Calculated properties

Formula & Space group & Theory & Result \\
\hline
Ca2Mn2Ni15 & R-3m & r²SCAN & volume of the unit cell (hexagonal axes, Z = 3) 723.3 Å³; volume per atom 12.69 Å³ \\
Ge4Se3S & P-1 & r2SCAN+rVV10 & volume of the unit cell 368.5 Å³; number of formula units Z 2 \\
Cs2RbFeF6 & Fm-3m & HSE & volume of the unit cell 805.3 Å³; number of formula units Z 4 \\
hexagonal La2O3 & P-3m1 & SevenNet-0 (machine-learned potential) & volume of the unit cell 83.08 Å³; number of atoms in the cell 5; volume per atom 16.62 Å³ \\
Rb2RuF6 & P-3m1 & SevenNet-0 (machine-learned potential) & volume of the unit cell 156.5 Å³; number of formula units Z 1 \\
Sr2UMgO6 & Fm-3m & r²SCAN & volume of the unit cell 555.7 Å³; number of atoms in the cell 40; volume per atom 13.89 Å³ \\
Ge2Si & I-4m2 & GFN1-xTB (tight binding) & volume of the unit cell (12 atoms) 282.4 Å³ \\
LaPt2B & P6222 & r²SCAN & volume of the unit cell 213.0 Å³; number of atoms in the cell 12 \\
AlBiCl6 & P312 & rVV10 & volume of the unit cell (Z = 1) 220.1 Å³; volume per atom 27.51 Å³ \\
Pb2CdSe3 & C2/m & SevenNet-0 (machine-learned potential) & volume of the unit cell (Z = 2) 334.4 Å³ \\
RuNi2Cd & Fm-3m & MS2 & volume of the unit cell 212.2 Å³; number of atoms in the cell 16; volume per atom 13.26 Å³ \\
PtNiGe & P63/mmc & GGA-PBE & volume of the unit cell 85.83 Å³; number of formula units Z 2 \\